Computed values

| crystal | symmetry | case | method | result | measured |
|---|---|---|---|---|---|
| ZrS₂ | - | ultrathin sheet, two monolayers in the same orientation, sulfur above sulfur | rSCAN | calculated minimum direct band gap 1.970 eV | - |
| wurtzite CdTe | P63mc | - | DFT (PBE) | formation energy from the elements -0.46 eV atom⁻¹ | CdTe (F-43m): formation enthalpy = -92 kJ/mol (298 K) |
| rhombohedral Cu₂InGaO₄ | R3̄m | - | DFT (PBEsol) | elastic stiffness coefficient c33 412.9 GPa; elastic stiffness coefficient c44 22.35 GPa; VRH Poisson's ratio 0.364; longitudinal wave speed cL in a polycrystal 5.662 km s⁻¹; speed of sound (shear waves, polycrystal) 2.614 km s⁻¹; θD^el 379.9 K | - |
| rhombohedral CaCdC₂O₆ | R3̄ | - | HSE06@PBE | calculated band gap Eg 5.51 eV | - |